Calculated properties

Within r2SCAN+U, BaNi(SO$_{4}$)$_{2}$ in C2/m is found to have a highest phonon frequency ω$_{max}$ of 1285 1/cm, a highest zone-center longitudinal optical phonon frequency of 1285 1/cm, a DOS-weighted average phonon frequency ω$_{av}$ of 482 1/cm, a Debye temperature θ$_{D}$ from the average phonon frequency of 925 K, a widest phononic band gap of 309 1/cm and a vibrational energy at 0 K of 89.6 meV atom⁻¹.
LaPS in Pnma (at 300 K) was studied in r2SCAN meta-GGA, where its ω at 50% κ$_{ph}$ accumulation (100 nm grains) equals 90 1/cm and its ω at 90% κ$_{ph}$ accumulation (100 nm grains) equals 241 1/cm.